Simulation summary

At the r²SCAN level, Pd$_{5}$GeP in P4/mmm shows a plasma frequency of 4.23 eV, a rms Fermi velocity of 5.08 ×10⁵ m/s, a resistivity times mean free path of 15.1 ×10⁻¹⁶ Ω m², a lowest plasma frequency of 4.12 eV, a highest plasma frequency of 4.45 eV and a resistivity times mean free path along best axis of 15.0 ×10⁻¹⁶ Ω m².
According to r²SCAN, Pt$_{6}$Cu$_{5}$Sn in Immm has a plasma frequency of 5.78 eV, a rms Fermi velocity of 7.00 ×10⁵ m/s, a resistivity times mean free path of 10.9 ×10⁻¹⁶ Ω m², a lowest plasma frequency of 5.23 eV, a highest plasma frequency of 6.35 eV and a resistivity times mean free path along best axis of 9.40 ×10⁻¹⁶ Ω m².
According to r²SCAN, NbVP in P-62m has a plasma frequency of 1.85 eV, a rms Fermi velocity of 2.32 ×10⁵ m/s, a resistivity times mean free path of 34.7 ×10⁻¹⁶ Ω m², a lowest plasma frequency of 1.61 eV, a highest plasma frequency of 2.25 eV and a resistivity times mean free path along best axis of 22.1 ×10⁻¹⁶ Ω m².
At the r²SCAN level, Pt$_{6}$AuZn$_{5}$ in Immm shows a plasma frequency of 6.14 eV, a rms Fermi velocity of 9.25 ×10⁵ m/s, a resistivity times mean free path of 12.7 ×10⁻¹⁶ Ω m², a lowest plasma frequency of 5.50 eV, a highest plasma frequency of 7.06 eV and a resistivity times mean free path along best axis of 9.99 ×10⁻¹⁶ Ω m².